Compound	Space group	Method	Conduction-band density-of-states effective mass [m₀]	300 K effective density of conduction-band states N_C [cm⁻³]	Energy separation to the next conduction band of the same spin [eV]	Exchange splitting between the conduction band minima of the two spin channels [eV]	Effective hole mass [m₀]	m_h* (DOS) [m₀]
Sr5Mn3O12F	P63/m	r2SCAN+U	4.6	2.5e+20	0.00	0.80	12	8.7